| formula | symmetry | theory | result |
|---|---|---|---|
| tetragonal ZnNiGaAl | P4mm, no. 99 | DFT-LDA | unit cell volume (4 atoms) 52.00 Å³ |
| HfGeO4 | Pmmm | MACE-MPA-0 (machine-learned potential) | unit cell volume (Z = 2) 136.3 Å³; volume per atom 11.36 Å³ |
| Dy2Ni12P7 | P-6 | DFT (PBE) | unit cell volume (21 atoms) 259.8 Å³; volume per atom 12.37 Å³ |
| Fe2CoSi | Immm | r2SCAN meta-GGA | unit cell volume 88.96 Å³; number of formula units Z 2; volume per atom 11.12 Å³ |
| cubic SrSnO3 | Pm-3m | DFT (PBEsol) | volume of the unit cell 66.95 Å³; number of atoms in the cell 5 |
| Cs2Mg3W4O16 | I-42d | r²SCAN+U | unit-cell volume 1906 Å³; number of formula units Z 4; volume per atom 19.06 Å³ |
| PbSiN2 | I-42d | r2SCAN meta-GGA | conventional cell volume (16 atoms) 217.1 Å³; volume per atom 13.57 Å³ |
| rhombohedral ScZn3GaO6 | R3m, no. 160 | MACE-MPA-0 (machine-learned potential) | cell volume V (hexagonal axes) 395.7 Å³; number of formula units Z 3; volume per atom 11.99 Å³ |